Simulation summary

[r2SCAN, harmonic, at constant volume] ZrSi2-type hafnium disilicide (HfSi2): isochoric heat capacity at 298 K from r2SCAN harmonic lattice dynamics = 65.7 J/(mol K); vs lab value: heat capacity = 66.53 J/(mol K) (298.15 K)
[r2SCAN, harmonic, at constant volume] Li3ZnAlS4 in P2_1, monoclinic: isochoric heat capacity at 298 K from r2SCAN harmonic lattice dynamics = 193.5 J/(mol K)
[r2SCAN, harmonic, at constant volume] Ac8(AsO3)7(AsO4) in P1, triclinic: isochoric heat capacity at 298 K from r2SCAN harmonic lattice dynamics = 816 J/(mol K)
[r2SCAN, harmonic, at constant volume] Li3LaAs2 in P-3m1, trigonal: isochoric heat capacity at 298 K from r2SCAN harmonic lattice dynamics = 133.8 J/(mol K)